## TiRu$_6$Si$_5$ (Cmmm, No. 65), -1% uniaxial strain along [010]
r2SCAN results
longest distance from Ru to its first shell of neighbours: 3.034 Å
mean transverse strain: 0.329 %